Simulation summary

Crystal; Space group; System; Functional; Remark; Result
monoclinic ordered Al2Se1.5S1.5; Cm; under uniaxial strain of -1% in the [001] direction; PET-OMAD-S+D3(BJ) (machine-learned potential); -; lowest optical-branch frequency at the BZ center (negative for an imaginary mode) 37.85 cm⁻¹
open-framework elemental silicon (Si24); -; uniaxially strained by +1.6% along [010], zero transverse strain; spline MEAM (force field); -; lowest optical-branch frequency at the BZ center (negative for an imaginary mode) 69.05 cm⁻¹
trigonal ScPd2InGa2; P-3m1; -; PBEsol; -; lowest optical-branch frequency at the BZ center (negative for an imaginary mode) 61.42 cm⁻¹
tetragonal NaMg2AlS4; I-42m; (100) in-plane biaxial strain of +1.2%; r²SCAN; -; "lowest optical-branch frequency at the BZ center (negative for an imaginary mode) 115.4 cm⁻¹; average high-frequency dielectric constant 3.724; directionally averaged long-wavelength refractive index 1.930"
tetragonal SrCu2O2; I4_1/amd; -; r²SCAN; -; lowest optical-branch frequency at the BZ center (negative for an imaginary mode) 56.83 cm⁻¹
orthorhombic Rb2TlI3; Immm; -; PET-OMat-S (machine-learned potential); -; lowest optical-branch frequency at the BZ center (negative for an imaginary mode) 14.92 cm⁻¹
rhombohedral Sb3Se2; R-3m; biaxially strained by -3.6% in the (0001) plane, cell otherwise fixed; SevenNet-l3i5 (machine-learned potential); -; lowest optical-branch frequency at the BZ center (negative for an imaginary mode) 38.85 cm⁻¹
hexagonal Ti6ZnSn2; P-62m; -; PET-MAD-S 1.6 (machine-learned potential); doubtful: it relaxed to a cell whose proportions differ from the given one's by over 8%; lowest optical-branch frequency at the BZ center (negative for an imaginary mode) 106.7 cm⁻¹
rhombohedral vanadium diboride; R-3m; under uniaxial strain of -0.8% in the [0001] direction; SevenNet-0 (machine-learned potential); -; lowest optical-branch frequency at the BZ center (negative for an imaginary mode) 180.6 cm⁻¹
tetragonal Au2ZnGeTe4; I-4; in the unit cell of Ag2ZnGeTe4; PBEsol; -; lowest optical-branch frequency at the BZ center (negative for an imaginary mode) 24.03 cm⁻¹
monoclinic ordered Cd0.6Zn0.4Se0.8Te0.2; Cm; at 6 GPa; Stillinger-Weber (force field); -; lowest optical-branch frequency at the BZ center (negative for an imaginary mode) 59.70 cm⁻¹
TiIr2Al; Fm-3m; on the lattice of TiCo2Al; rVV10; -; lowest optical-branch frequency at the BZ center (negative for an imaginary mode) 145.3 cm⁻¹
rhombohedral Y2Ga2AlN5; R3m; -; PET-OMat-S (machine-learned potential); -; lowest optical-branch frequency at the BZ center (negative for an imaginary mode) 36.34 cm⁻¹
cubic LuCo4Ga; F-43m; -; HSE06; -; lowest optical-branch frequency at the BZ center (negative for an imaginary mode) 110.6 cm⁻¹
monoclinic ordered Zn0.4Cd0.6Se0.2S0.8; Cm; -; PET-MAD-S 1.6 (machine-learned potential); -; lowest optical-branch frequency at the BZ center (negative for an imaginary mode) 44.72 cm⁻¹
rutile stannic oxide; P4_2/mnm; (100) in-plane biaxial strain of -3.6%; PET-OMat-S+D3(BJ) (machine-learned potential); -; lowest optical-branch frequency at the BZ center (negative for an imaginary mode) 140.9 cm⁻¹